| crystal | case | functional | remark | density of states within about 0.4 eV of the Fermi level [states/eV per atom] | spin polarisation near the Fermi level [%] | net spin moment of the cell [μB] |
|---|---|---|---|---|---|---|
| Cu3Au-type CrPt3 | germanium substitutional on chromium (Ge_{Cr}), 1 out of 8 | HSE06 | doubtful: the cells may be in different spin or electronic states, so their differences needn't come from the stated change | 0.766 | 32.41 | 23.63 |